Calculated properties

At the PBEsol level, Be₇Mg in P6̄m2 shows a mass density of 1.895 g/cm3, an average nearest-neighbor distance of 2.274 Å, a lattice constant a of 4.883 Å, a cell length c of 3.708 Å, an average distance from Be to its 12 nearest neighbors of 2.381 Å and an average distance from Mg to its 12 nearest neighbors of 2.430 Å. According to r²SCAN+U, Fe₂MgO₄ in Fd3̄m has a mass density of 4.38 g/cm3 and a ΔE vs. competing phases of 44 meV/atom. Experiment gives it a density of 4.52 g/cm³ (spinel, X-ray density).